First-principles data

Formula & Space group & Functional & Result \\
\hline
Cu & Fm-3m & optB88-vdW & cell volume V (4 atoms) 47.01 Å³ \\
CsMgTlF$_4$ & I4mm, tetragonal & GAM & cell volume V (Z = 2) 264.8 Å³; volume per atom 18.92 Å³ \\
CaBiO$_2$I & Cmcm, orthorhombic & r2SCANh & cell volume V 432.2 Å³; number of atoms in the cell 20 \\
orthorhombic PtGe & - & PBEsol & conventional cell volume (8 atoms) 129.3 Å³; volume per atom 16.17 Å³ \\
GeSiO4 & Cmmm & r2SCAN & unit cell volume (12 atoms) 102.3 Å³ \\
Mg5Ag2Zn5 & Pm & PBEsol & cell volume V 211.4 Å³; number of formula units Z 1 \\
SbGaAs2 & P-4m2 & r2SCAN & unit cell volume 111.4 Å³; number of formula units Z 1 \\
RhSn2 & Fm-3m & PBEsol & volume of the unit cell (Z = 4) 252.0 Å³ \\